tetragonal Mn$_{2}$FeNi$_{2}$ (I4/mmm); r2SCAN; cell volume V: 122.6 Å³; number of formula units Z: 2
AgGaSeS (Cc); r2SCAN+rVV10; cell volume V: 363.5 Å³; number of formula units Z: 4
tetragonal tungsten disilicide (I4/mmm); PBE; cell volume V: 82.26 Å³; number of atoms in the cell: 6
hexagonal K$_{2}$SrPb (P6$_{3}$/mmc); r2SCAN+rVV10; cell volume V: 353.8 Å³; number of atoms in the cell: 8
orthorhombic LaZn$_{2}$In (Pmma); r2SCAN; cell volume V (Z = 2): 178.4 Å³
triclinic C$_{6}$H$_{28}$N$_{6}$S$_{6}$Si$_{2}$ (P-1); PBEsol; cell volume V: 978.0 Å³; number of atoms in the cell: 96; volume per atom: 10.19 Å³
B2PAs (P-4m2); AM05; cell volume V: 50.13 Å³; number of formula units Z: 1; volume per atom: 12.53 Å³
cubic Sr$_{3}$SnTe$_{4}$ (Pm-3m); LDA; cell volume V (8 atoms): 270.9 Å³
trigonal ScInAlN$_{3}$ (P3m1); PET-MAD-S 1.6 (machine-learned potential); cell volume V (6 atoms): 64.16 Å³; volume per atom: 10.69 Å³
trigonal GeSi$_{2}$C$_{2}$Sn (P3m1); PBEsol; cell volume V: 92.76 Å³; number of formula units Z: 1
cubic K$_{6}$OTe$_{2}$ (Fm-3m); HSE06; cell volume V (36 atoms): 1241 Å³; volume per atom: 34.46 Å³
monoclinic PdNi$_{5}$Al$_{6}$ (C2/m); MACE-MPA-0 (machine-learned potential); cell volume V: 298.6 Å³; number of atoms in the cell: 24
triclinic Y$_{3}$NiO$_{6}$ (P-1); r2SCAN+U; cell volume V: 128.8 Å³; number of formula units Z: 1
triclinic HfAu$_{4}$Zn (P-1); HSE06; cell volume V: 105.3 Å³; number of atoms in the cell: 6
Ca2PdPtGa4Sn2 (Amm2); WC; cell volume V: 421.9 Å³; number of formula units Z: 2
Ga2AlN3 (P3m1); optB88-vdW; cell volume V (12 atoms): 137.9 Å³
trigonal SnSi$_{3}$C$_{2}$Ge$_{2}$ (P3m1); PBE; cell volume V: 130.0 Å³; number of formula units Z: 1; volume per atom: 16.26 Å³
tetragonal CrCu$_{3}$ (I4/mmm); PBEsol; cell volume V: 96.16 Å³; number of atoms in the cell: 8; volume per atom: 12.02 Å³
orthorhombic ZrNb$_{3}$O$_{8}$ (Cmmm); PBE; cell volume V: 295.4 Å³; number of atoms in the cell: 24
trigonal AuScTe$_{2}$ (P-3m1); r2SCAN+rVV10; cell volume V: 102.0 Å³; number of atoms in the cell: 4; volume per atom: 25.50 Å³
orthorhombic Co$_{7}$Cu (Imm2); r2SCAN; cell volume V (16 atoms): 172.5 Å³
YLuSc2O6 (R3); PBEsol; cell volume V (hexagonal axes, Z = 3): 395.4 Å³
MgZn2SeTe2 (P3m1); PET-OMAD-S (machine-learned potential); cell volume V (6 atoms): 165.7 Å³
AuNi4Er (F-43m); MACE-MPA-0 (machine-learned potential); cell volume V (Z = 4): 336.4 Å³